DFT results

NaPmTe₂ (R3̄m, No. 166) / r2SCAN+rVV10 / electron effective mass in the ab plane: 0.39 m₀ / me* along c: 0.57 m₀
Li₈As₂Po (Immm, No. 71) / r2SCAN meta-GGA / electron effective mass along [010]: 0.30 m₀ / electron mass parallel to the a-axis: 0.41 m₀ / me* along c: 0.49 m₀